formula & space group & system & theory & remark & result \\
\hline
MnCu$_4$S$_4$ & I$\bar{4}$2m & - & DFT (r2SCAN) & without scattering by electrons or spins; metallic, and in good metals electrons carry most of the heat; the lattice part leaves out scattering by electrons, so may be too high & lattice thermal conductivity along a at 300 K by the Boltzmann equation in r2SCAN 5.68 W/(m K); lattice thermal conductivity along b at 300 K by the Boltzmann equation in r2SCAN 5.68 W/(m K); lattice thermal conductivity along c at 300 K by the Boltzmann equation in r2SCAN 5.18 W/(m K); mean lattice thermal conductivity with one isotope of each element at 300 K by the Boltzmann equation in r2SCAN 5.54 W/(m K); lattice thermal conductivity in its best direction at 300 K by the Boltzmann equation in r2SCAN 5.68 W/(m K) \\
AuAgPt$_2$Zr$_8$ & I4/mmm & -0.8% biaxial strain in the (100) plane & MACE-MPA-0 (machine-learned potential) & - & energy relative to the unstrained cell 1.472 meV/atom; mean in-plane stress, positive in tension -1.478 GPa \\